At the r²SCAN level, Cr$_3$Sn$_2$Se$_8$ (C2/m) (T = 600 K) (remark: metallic, and in good metals electrons carry most of the heat; the lattice part leaves out scattering by electrons, so may be too high) shows a κ$_{ph}$ ∥ a of 1.1 W/m-K, a κ$_{ph}$ ∥ b of 1.4 W/m-K and a κ$_{ph}$ ∥ c of 0.82 W/m-K.

At the r²SCAN level, RbGdO$_2$ (R$\bar{3}$m) (T = 300 K) shows a κ$_{ph}$ ∥ a of 8.6 W/m-K, a κ$_{ph}$ ∥ b of 8.6 W/m-K and a κ$_{ph}$ ∥ c of 3.7 W/m-K.

At the r²SCAN+U level, InCrO$_3$ (R$\bar{3}$) (T = 300 K) shows a lattice contribution to the thermal conductivity of 15 W/m-K, a lattice thermal conductivity without isotope scattering of 15 W/m-K, a lattice thermal conductivity of a polycrystal with 100 nm grains of 7.1 W/m-K, a phonon thermal diffusivity of 5.5 mm²/s, an isochoric volumetric heat capacity of 2.78 MJ/(m³ K) and a heat-capacity-weighted mean anharmonic linewidth relative to frequency (%) of 1.1.

At the r²SCAN level, MgZn2O3 (Cc) (at 600 K) shows a lattice contribution to the thermal conductivity of 11 W/m-K, a lattice thermal conductivity without isotope scattering of 12 W/m-K, a lattice thermal conductivity of a polycrystal with 100 nm grains of 7.1 W/m-K, a phonon thermal diffusivity of 3.5 mm²/s, an isochoric volumetric heat capacity of 3.27 MJ/(m³ K) and a heat-capacity-weighted mean anharmonic linewidth relative to frequency (%) of 2.3.

At the r²SCAN level, La3O4Br (Cmcm) (at 600 K) shows a lattice contribution to the thermal conductivity of 1.7 W/m-K, a lattice thermal conductivity without isotope scattering of 1.7 W/m-K, a lattice thermal conductivity of a polycrystal with 100 nm grains of 1.5 W/m-K, a phonon thermal diffusivity of 0.90 mm²/s, an isochoric volumetric heat capacity of 1.92 MJ/(m³ K) and a heat-capacity-weighted mean anharmonic linewidth relative to frequency (%) of 5.1.

According to r²SCAN+U, LiFe(PO4)(OH) (P-1) (at 600 K) has a lattice contribution to the thermal conductivity of 3.0 W/m-K, a lattice thermal conductivity without isotope scattering of 3.0 W/m-K, a lattice thermal conductivity of a polycrystal with 100 nm grains of 2.6 W/m-K, a phonon thermal diffusivity of 0.85 mm²/s, an isochoric volumetric heat capacity of 3.55 MJ/(m³ K) and a heat-capacity-weighted mean anharmonic linewidth relative to frequency (%) of 7.3.

According to r²SCAN+U, Co$_2$(OH)$_3$Br (C2/m) (T = 300 K) has a lattice contribution to the thermal conductivity of 4.5 W/m-K, a lattice thermal conductivity without isotope scattering of 4.5 W/m-K, a lattice thermal conductivity of a polycrystal with 100 nm grains of 3.4 W/m-K, a phonon thermal diffusivity of 1.9 mm²/s and an isochoric volumetric heat capacity of 2.37 MJ/(m³ K).

According to r²SCAN, TeO$_3$ (Pnma) (T = 600 K) has a κ$_{ph}$ ∥ a of 19 W/m-K, a κ$_{ph}$ ∥ b of 18 W/m-K and a κ$_{ph}$ ∥ c of 18 W/m-K.

At the r²SCAN level, LiBiPd$_2$O$_4$ (P4/nmm) (T = 600 K) shows a lattice contribution to the thermal conductivity of 5.9 W/m-K, a lattice thermal conductivity without isotope scattering of 6.0 W/m-K, a lattice thermal conductivity of a polycrystal with 100 nm grains of 3.8 W/m-K, a phonon thermal diffusivity of 2.0 mm²/s, an isochoric volumetric heat capacity of 2.97 MJ/(m³ K) and a heat-capacity-weighted mean anharmonic linewidth relative to frequency (%) of 2.0.

According to r²SCAN+U, ZnMnSnO$_4$ (P4$_1$22) (T = 300 K) has a lattice contribution to the thermal conductivity of 6.3 W/m-K, a lattice thermal conductivity without isotope scattering of 6.4 W/m-K, a lattice thermal conductivity of a polycrystal with 100 nm grains of 3.5 W/m-K, a phonon thermal diffusivity of 2.3 mm²/s, an isochoric volumetric heat capacity of 2.71 MJ/(m³ K) and a heat-capacity-weighted mean anharmonic linewidth relative to frequency (%) of 2.5.

At the r²SCAN+rVV10 level, ordered Mg$_{0.5}$Cd$_{0.25}$Zn$_{0.25}$Se (I$\bar{4}$2m) (T = 300 K) shows a lattice contribution to the thermal conductivity of 7.1 W/m-K, a lattice thermal conductivity without isotope scattering of 7.4 W/m-K, a lattice thermal conductivity of a polycrystal with 100 nm grains of 3.5 W/m-K, a phonon thermal diffusivity of 4.7 mm²/s, an isochoric volumetric heat capacity of 1.51 MJ/(m³ K) and a heat-capacity-weighted mean anharmonic linewidth relative to frequency (%) of 0.92.

According to r²SCAN, L12 Pd$_3$Sn (T = 300 K) (remark: metallic, and in good metals electrons carry most of the heat; the lattice part leaves out scattering by electrons, so may be too high) has a lattice contribution to the thermal conductivity of 3.6 W/m-K, a lattice thermal conductivity without isotope scattering of 3.6 W/m-K, a lattice thermal conductivity of a polycrystal with 100 nm grains of 3.1 W/m-K, a phonon thermal diffusivity of 1.4 mm²/s, an isochoric volumetric heat capacity of 2.50 MJ/(m³ K) and a heat-capacity-weighted mean anharmonic linewidth relative to frequency (%) of 3.8.

At the r²SCAN+rVV10 level, Cu2CdSiTe2Se2 (Fmm2) (at 300 K) shows a lattice contribution to the thermal conductivity of 3.2 W/m-K, a lattice thermal conductivity without isotope scattering of 3.3 W/m-K, a lattice thermal conductivity of a polycrystal with 100 nm grains of 1.7 W/m-K, a phonon thermal diffusivity of 2.0 mm²/s, an isochoric volumetric heat capacity of 1.58 MJ/(m³ K) and a heat-capacity-weighted mean anharmonic linewidth relative to frequency (%) of 2.8.

At the r²SCAN level, Cu$_3$TaTeSe$_3$ (R3m) (T = 600 K) shows a κ$_{ph}$ ∥ a of 2.0 W/m-K, a κ$_{ph}$ ∥ b of 2.0 W/m-K and a κ$_{ph}$ ∥ c of 2.2 W/m-K.

According to r²SCAN, ordered K$_{1.5}$Na$_{0.5}$ThO$_3$ (C2/c) (T = 300 K) has a κ$_{ph}$ ∥ a of 1.9 W/m-K, a κ$_{ph}$ ∥ b of 1.9 W/m-K and a κ$_{ph}$ ∥ c of 1.4 W/m-K.

According to r²SCAN, Er2SiO4S (Cmce) (at 300 K) has a κ$_{ph}$ ∥ a of 3.5 W/m-K, a κ$_{ph}$ ∥ b of 3.0 W/m-K and a κ$_{ph}$ ∥ c of 3.8 W/m-K.

At the r²SCAN+U level, MgNiP$_2$O$_7$ (P$\bar{1}$) (T = 600 K) shows a lattice contribution to the thermal conductivity of 3.1 W/m-K, a lattice thermal conductivity without isotope scattering of 3.2 W/m-K, a lattice thermal conductivity of a polycrystal with 100 nm grains of 2.7 W/m-K, a phonon thermal diffusivity of 0.95 mm²/s, an isochoric volumetric heat capacity of 3.30 MJ/(m³ K) and a heat-capacity-weighted mean anharmonic linewidth relative to frequency (%) of 3.9.

According to r²SCAN+rVV10, Cr$_3$MoSe$_8$ (Pm) (T = 300 K) (remark: metallic, and in good metals electrons carry most of the heat; the lattice part leaves out scattering by electrons, so may be too high) has a κ$_{ph}$ ∥ a of 29 W/m-K, a κ$_{ph}$ ∥ b of 35 W/m-K and a κ$_{ph}$ ∥ c of 2.0 W/m-K.

According to r²SCAN, Na$_5$PuO$_6$ (C2/m) (T = 300 K) has a κ$_{ph}$ ∥ a of 2.6 W/m-K, a κ$_{ph}$ ∥ b of 2.4 W/m-K and a κ$_{ph}$ ∥ c of 2.5 W/m-K.

At the r²SCAN level, Gd$_3$BiO$_7$ (P$\bar{1}$) (T = 600 K) shows a lattice contribution to the thermal conductivity of 1.8 W/m-K, a lattice thermal conductivity without isotope scattering of 1.8 W/m-K, a lattice thermal conductivity of a polycrystal with 100 nm grains of 1.5 W/m-K, a phonon thermal diffusivity of 0.67 mm²/s, an isochoric volumetric heat capacity of 2.73 MJ/(m³ K) and a heat-capacity-weighted mean anharmonic linewidth relative to frequency (%) of 6.8.

At the r²SCAN+rVV10 level, sulphotsumoite (Bi$_3$Te$_2$S) (T = 300 K) shows a κ$_{ph}$ ∥ a of 1.4 W/m-K and a κ$_{ph}$ ∥ b of 1.4 W/m-K.

At the r²SCAN+U level, ZnNiTiO$_4$ (Imma) (T = 600 K) shows a κ$_{ph}$ ∥ a of 5.0 W/m-K, a κ$_{ph}$ ∥ b of 7.2 W/m-K and a κ$_{ph}$ ∥ c of 4.6 W/m-K.

At the r²SCAN+rVV10 level, 1T'-MoTe$_2$ (T = 600 K) (remark: metallic, and in good metals electrons carry most of the heat; the lattice part leaves out scattering by electrons, so may be too high) shows a κ$_{ph}$ ∥ a of 6.2 W/m-K, a κ$_{ph}$ ∥ b of 4.6 W/m-K and a κ$_{ph}$ ∥ c of 0.47 W/m-K.

At the r²SCAN+U level, CdVO$_3$ (Pnma) (T = 600 K) shows a lattice contribution to the thermal conductivity of 1.9 W/m-K, a lattice thermal conductivity without isotope scattering of 1.9 W/m-K, a lattice thermal conductivity of a polycrystal with 100 nm grains of 1.6 W/m-K, a phonon thermal diffusivity of 0.68 mm²/s, an isochoric volumetric heat capacity of 2.85 MJ/(m³ K) and a heat-capacity-weighted mean anharmonic linewidth relative to frequency (%) of 5.9.

According to r²SCAN+rVV10, KCl (T = 300 K) has a lattice contribution to the thermal conductivity of 6.9 W/m-K, a lattice thermal conductivity without isotope scattering of 7.0 W/m-K, a lattice thermal conductivity of a polycrystal with 100 nm grains of 5.8 W/m-K, a phonon thermal diffusivity of 5.2 mm²/s, an isochoric volumetric heat capacity of 1.32 MJ/(m³ K) and a heat-capacity-weighted mean anharmonic linewidth relative to frequency (%) of 2.9. Measurements on KCl (Fm-3m) find a thermal conductivity of 7 W/(m K) (273 K).

At the r²SCAN level, Mn5Ge2 (Ibam) (at 600 K) (remark: metallic, and in good metals electrons carry most of the heat; the lattice part leaves out scattering by electrons, so may be too high) shows a κ$_{ph}$ ∥ a of 2.2 W/m-K, a κ$_{ph}$ ∥ b of 1.9 W/m-K and a κ$_{ph}$ ∥ c of 2.0 W/m-K.

At the r²SCAN level, Cs$_2$PdC$_2$ (P$\bar{3}$m1) (T = 300 K) shows a κ$_{ph}$ ∥ a of 1.1 W/m-K, a κ$_{ph}$ ∥ b of 1.1 W/m-K and a κ$_{ph}$ ∥ c of 12 W/m-K.

According to r²SCAN+rVV10, K$_2$NaAlAs$_2$ (Ibam) (T = 300 K) has a lattice contribution to the thermal conductivity of 2.4 W/m-K, a lattice thermal conductivity without isotope scattering of 2.4 W/m-K, a lattice thermal conductivity of a polycrystal with 100 nm grains of 1.9 W/m-K, a phonon thermal diffusivity of 1.6 mm²/s, an isochoric volumetric heat capacity of 1.47 MJ/(m³ K) and a heat-capacity-weighted mean anharmonic linewidth relative to frequency (%) of 1.5.

According to r²SCAN, V$_2$Co$_2$GaSb (I$\bar{4}$2d) (T = 300 K) has a lattice contribution to the thermal conductivity of 16 W/m-K, a lattice thermal conductivity without isotope scattering of 16 W/m-K, a lattice thermal conductivity of a polycrystal with 100 nm grains of 8.4 W/m-K, a phonon thermal diffusivity of 6.2 mm²/s, an isochoric volumetric heat capacity of 2.52 MJ/(m³ K) and a heat-capacity-weighted mean anharmonic linewidth relative to frequency (%) of 0.59.

At the r²SCAN+rVV10 level, AlSiSe$_3$ (P$\bar{3}$1m) (T = 600 K) shows a lattice contribution to the thermal conductivity of 3.8 W/m-K, a lattice thermal conductivity without isotope scattering of 3.8 W/m-K, a lattice thermal conductivity of a polycrystal with 100 nm grains of 2.9 W/m-K, a phonon thermal diffusivity of 2.2 mm²/s, an isochoric volumetric heat capacity of 1.76 MJ/(m³ K) and a heat-capacity-weighted mean anharmonic linewidth relative to frequency (%) of 4.4.

At the r²SCAN+rVV10 level, PtSe$_4$ (P2$_1$/c) (T = 600 K) (remark: metallic, and in good metals electrons carry most of the heat; the lattice part leaves out scattering by electrons, so may be too high) shows a κ$_{ph}$ ∥ a of 0.67 W/m-K, a κ$_{ph}$ ∥ b of 4.2 W/m-K and a κ$_{ph}$ ∥ c of 3.0 W/m-K.

At the r²SCAN level, MnAl$_2$Se$_3$S (P1) (T = 600 K) shows a lattice contribution to the thermal conductivity of 3.5 W/m-K, a lattice thermal conductivity without isotope scattering of 3.5 W/m-K, a lattice thermal conductivity of a polycrystal with 100 nm grains of 2.2 W/m-K, a phonon thermal diffusivity of 2.1 mm²/s, an isochoric volumetric heat capacity of 1.66 MJ/(m³ K) and a heat-capacity-weighted mean anharmonic linewidth relative to frequency (%) of 2.4.